- WNi8Pt3 (space group Pm): DFT (r2SCAN) total magnetic moment 5.70 μB/formula unit
- La-Cr compound LaCr3 (space group #63): DFT (r2SCAN) total magnetic moment 0.00 μB/formula unit
- Ti-Au compound TiAu6 (space group #12): DFT (r2SCAN) total magnetic moment 0.00 μB/formula unit
- yttrium hydride YH3 (space group #221): DFT (r2SCAN) total magnetic moment 0.00 μB/formula unit
- Mn-Co-Al compound Mn2Co3Al (space group #65): HISS (remark: doubtful: the cell isn't fully relaxed) total magnetic moment 13.76 μB/formula unit
- tantalum chromium iron antimonide Ta7CrFe8Sb8 (space group #216): DFT (r2SCAN) total magnetic moment 1.00 μB/formula unit
- Mg-Ni-Ga compound MgNiGa2 (space group #225): DFT (r2SCAN) total magnetic moment 0.00 μB/formula unit
- Co2AlB2 (space group C2/m): DFT (r2SCAN) total magnetic moment 0.00 μB/formula unit
- Ta-Re-Au compound Ta3Re2Au2 (space group #139): DFT (r2SCAN) total magnetic moment 0.00 μB/formula unit
- lithium magnesium chloride Li2MgCl4 (space group #33): DFT (r2SCAN) total magnetic moment 0.00 μB/formula unit
- In2FeTeSe3 (space group #1): r2SCAN+rVV10 total magnetic moment 0.00 μB/formula unit
- rhombohedral FeLaO3: DFT (PBEsol) total magnetic moment 0.00 μB/formula unit